compound  space group  method  remark  enthalpy of formation [eV per atom]
2H-TaSe2  P63/mmc  r²SCAN+rVV10  -  -0.9
Au4NpLaGe4  Cmmm, #65  r²SCAN-L  doubtful: it includes the strain energy of another functional's geometry  -0.2
NiPt7  Fm-3m, #225  DFT-PBEsol  -  0.0
Au3Ba8Si43  R32, #155  DFT-r2SCAN  -  -0.2
Al2Ga2N3As  Cmm2, #35  DFT-HSE06  -  -0.5
MnHg2CdS4  Cm, #8  r²SCAN+rVV10  not the ground state; doubtful: it includes the strain energy of another functional's geometry  -0.6
NaAlSbH  P63mc  DFT-HSE06  -  -0.3
Cs2ZnSn  Cmcm  DFT-r2SCAN  -  -0.3